* Sc$_2$Zn$_5$Ga (#38): r2SCAN unit cell volume 259.7 Å³, number of formula units Z 2, volume per atom 16.23 Å³